Calculated properties

According to r²SCAN, Cd2Si2SbPAs2 (C2) has a unit cell volume of 395.1 Å³ and a number of formula units Z of 2.

At the MACE-MPA-0 (machine-learned potential) level, InN (R3m) shows a volume of the unit cell (hexagonal axes) of 486.1 Å³ and a number of formula units Z of 15.

At the GGA-PBEsol level, CaBiS2Br (C2/m) shows a unit cell volume of 529.0 Å³, a number of formula units Z of 4 and a volume per atom of 26.45 Å³.

At the MS0 level, Al1 La2 Si1 (Amm2) shows a conventional cell volume of 218.7 Å³, a number of formula units Z of 2 and a volume per atom of 27.34 Å³.

At the GGA-PBEsol level, Ag3 Sb1 (Pm-3m) shows a cell volume (Z = 1) of 74.32 Å³ and a volume per atom of 18.58 Å³.

According to r²SCAN, H6 Mn1 Na1 Sr1 (F-43m) has a cell volume V of 405.4 Å³ and a number of atoms in the cell of 36.

According to r²SCAN, Rb2Li2ThO4 (C2/m) has a unit cell volume of 290.4 Å³, a number of atoms in the cell of 18 and a volume per atom of 16.13 Å³.

At the GGA-PBE level, In1 La1 Rh2 Sb1 (I4mm) shows a unit cell volume (10 atoms) of 228.9 Å³ and a volume per atom of 22.89 Å³.

At the GGA-PBEsol level, Ga1 Nb1 O6 Pb2 (Fm-3m) shows a unit cell volume (40 atoms) of 496.8 Å³.

At the r²SCAN level, Bi1 Pd5 (Cmme) shows a volume of the conventional unit cell (24 atoms) of 393.1 Å³ and a volume per atom of 16.38 Å³.

According to MACE-MPA-0 (machine-learned potential), ZrNbC2 (R-3m) has a conventional cell volume (hexagonal axes) of 146.3 Å³ and a number of formula units Z of 3.

According to r²SCAN, S2 Sc1 Zn1 (R-3m) has a unit cell volume (hexagonal axes) of 210.4 Å³ and a number of formula units Z of 3.